DFT results

tetragonal rutile VO2
functional: HSE06
volume of the conventional unit cell (Z = 2): 58.33 Å³

monoclinic AgVI4 [C2]
functional: MACE-MPA-0 (machine-learned potential)
volume of the conventional unit cell (12 atoms): 535.6 Å³

monoclinic CaSb2S3O [Cm]
functional: SevenNet-0 (machine-learned potential)
volume of the conventional unit cell: 354.6 Å³
number of atoms in the cell: 14

cubic Ni3PdZn8 [Pm-3m]
functional: r2SCAN
unit cell volume: 182.2 Å³
number of formula units Z: 1

TiPt2 [Immm]
functional: r2SCAN
cell volume (6 atoms): 91.50 Å³
volume per atom: 15.25 Å³

cubic MgMnIr2 [Fm-3m]
functional: r2SCAN
cell volume (16 atoms): 226.1 Å³

BaMgSn3 [I-4m2]
functional: r2SCAN
volume of the conventional unit cell: 314.4 Å³
number of formula units Z: 2

monoclinic Ag8In8NTe15 [C2]
functional: r2SCAN
cell volume V (64 atoms): 2070 Å³

monoclinic SnGeO4 [P2/c]
functional: rigid-ion Morse (force field)
cell volume V: 126.3 Å³
number of formula units Z: 2

cubic Na6PdI6Br2 [Fm-3m]
functional: r²SCAN+rVV10
unit cell volume: 1895 Å³
number of atoms in the cell: 60

SrMg7Cd24Te32 [Fmm2]
functional: HSEsol
cell volume: 8758 Å³
number of atoms in the cell: 256
volume per atom: 34.21 Å³

rhombohedral NiSc7I12 [R-3]
functional: r²SCAN+rVV10
unit-cell volume (hexagonal axes): 1922 Å³
number of atoms in the cell: 60
volume per atom: 32.03 Å³